Compound & Space group & Theory & Result \\
\hline
bismuth ferrite & C2/c & r²SCAN+U & minimum iron–oxygen bond distance d$_{min}$ 1.98 Å; minimum bismuth–oxygen bond distance d$_{min}$ 2.21 Å \\
Rb3Pa3US8 & R-3m & r²SCAN+rVV10 & on-site magnetic moment m_Pa 1.15 μ_B; on-site magnetic moment m_U 2.45 μ_B \\